C18F16 in P-1 was studied in r²SCAN+rVV10, where its nearest-neighbour spacing d(C–C) equals 1.26 Å and its minimum C–F interatomic distance equals 1.32 Å. GdRh3C in Pm-3m was studied in r²SCAN, where its minimum Rh–C interatomic distance equals 2.08 Å and its minimum Gd–Rh interatomic distance equals 2.95 Å. Within r²SCAN+rVV10, FrLiZnTe2 in I-4m2 is found to have a minimum Li–Te interatomic distance of 2.73 Å, a minimum Zn–Te interatomic distance of 2.73 Å and a minimum Fr–Te interatomic distance of 3.96 Å. Within r²SCAN+U, BaNd2NiO5 in Immm is found to have a minimum Ni–O interatomic distance of 1.92 Å, a minimum Nd–O interatomic distance of 2.37 Å and a minimum Ba–O interatomic distance of 2.97 Å. Hf2Pt3Zn in P4mm was studied in r²SCAN, where its minimum Hf–Pt interatomic distance equals 2.70 Å and its minimum Pt–Zn interatomic distance equals 2.73 Å. CsHg2InBr4 in P1 was studied in r²SCAN+rVV10, where its minimum In–Br interatomic distance equals 2.51 Å, its nearest-neighbour spacing d(Hg–Hg) equals 3.46 Å and its minimum Cs–Br interatomic distance equals 3.71 Å. Within r²SCAN+rVV10, C18H18Br2O10 in P-1 is found to have a minimum H–O interatomic distance of 0.98 Å, a minimum C–H interatomic distance of 1.08 Å, a minimum C–O interatomic distance of 1.26 Å, a nearest-neighbour spacing d(C–C) of 1.37 Å and a minimum C–Br interatomic distance of 1.90 Å. Within r²SCAN, La5Ru3Ga2 in I213 is found to have a minimum Ru–Ga interatomic distance of 2.63 Å and a minimum La–Ru interatomic distance of 2.80 Å.